DFT results

At the GLLB-SC level, BN (F-43m) (-2% biaxial strain in the (001) plane) shows a hole effective mass (harmonic mean over directions) of 0.547 m_e.

As measured, Y (hcp, P63/mmc) at ambient pressure has a shear modulus of 25.8 GPa, a C11 of 77.9 GPa (single crystal, 300 K) and a C12 of 28.5 GPa (single crystal, 350 K). As measured, Y (hexagonal, P63/mmc) at ambient pressure has a Young's modulus of 63.5 GPa. According to DFT (PBEsol), hcp Y (P63/mmc) (at 2 GPa) has a near-Fermi-level density of states (DOS, window half-width ≈ 0.2 eV) of 1.904 states/eV per atom, an average band velocity magnitude at E_F of 2.608 10⁵ m/s, a G_H of 26.86 GPa, a VRH Young's modulus of 67.76 GPa, a c11 of 80.56 GPa and a c12 of 26.83 GPa.

According to r2SCAN meta-GGA, SnF3 (R-3) has a crystallographic density D_x of 4.28 g/cm³, an energy relative to competing phases of 29 meV per atom and a cohesion energy of 4.05 eV per atom.

According to PET-OMAD-S (machine-learned potential), Be3HgTe4 (P-43m) has an atomic volume of 25 Å³/atom.

At the DFT (PBE) level, TiIrNiAl (P4mm, No. 99) shows a near-Fermi-level density of states (DOS, window half-width ≈ 0.2 eV) of 0.841 states/eV per atom and an average band velocity magnitude at E_F of 3.273 10⁵ m/s.

According to r2SCAN+rVV10 with independent particles and HSE06's gap, at 589 nm, uranyl fluoride (R-3m, No. 166) has a birefringence Δn at 589 nm for a photon energy below the direct gap of 0.310 and a refractive index at 589 nm (for photon energies below the direct gap) of 1.70.

According to r2SCAN+U, La₄CoO₈ (Cmmm, No. 65) has a crystallographic density D_x of 6.88 g/cm³ and an energy relative to competing phases of 65 meV per atom.

According to DFT (PBE), BaMnSbF (R-3m, No. 166) has a calculated band-gap energy of 0.2 eV.

According to HSEsol, Ag₂PdCl₆ (Fm-3m, No. 225) has a calculated min. direct gap of 1.88 eV, a crystallographic density D_x of 4.49 g/cm³ and an energy relative to competing phases of 170 meV per atom.

According to r2SCAN+rVV10, orthorhombic perovskite barium hafnium sulfide has a ΔE_f of -2.2 eV per atom.

According to r2SCAN meta-GGA, TaCoP (Pnma, No. 62) has a shear modulus of elasticity of 134 GPa and a Young's modulus (Y) of 345 GPa.

According to HSE06 defect energies with PBEsol corrections, CuAlO₂:Mg (N_Mg = 10^16.6 cm⁻³, T_growth = 1080 °C, anion share = 0.6, Cu share = 1) (remark: an upper limit) has a log₁₀(compensating charge density/cm⁻³) of 12.

According to DFT (PBE), Tm₄Ag₇In₅ (P-43m, No. 215) (remark: 4f levels left out) has a calculated band-gap energy of 0.0 eV.

According to PET-MAD-S 1.6 (machine-learned potential), Sr2ZnP2 (I4/mmm) has an atomic volume of 30 Å³/atom.

At the HSE06 hybrid DFT level, rubidium cadmium bromide (I4/mcm, No. 140) shows a calculated band-gap energy of 2.6 eV.

According to r2SCAN+U, LiCo₃O₅ (Cm, No. 8) has a ΔE_f of -1.3 eV per atom.